TlTmTe2 (thallium thulium telluride) (#166) was studied in DFT (PBEsol), where its PBEsol E_g of the non-f bands at the Hubbard-I valence equals 0.4 eV.